First-principles data

formula & space group & system & theory & remark & E_f [eV per atom] \\
\hline
TiRe3S4Se4 & P3m1 & - & optB88-vdW & doubtful: it includes the strain energy of another functional's geometry & -0.47 \\
Ca2Mn7P4 & Pmn21 & - & r2SCAN meta-GGA & - & -0.67 \\
ZnSnP0.75As1.25 & I-42d & disordered solid solution & r²SCAN+rVV10 & - & -0.25 \\
NaYCr2O8 & I-4m2 & - & r2SCAN meta-GGA & - & -2.40 \\